| compound | space group | functional | energy gap Eg of the r²SCAN calculation used as input to G₀W₀ [eV] |
|---|---|---|---|
| GeO₂ | C2/m | derived from DFT (r²SCAN) | 2.91 |
| Ba₈In₆O₁₇ | C2/m | derived from DFT (r²SCAN) | 0.93 |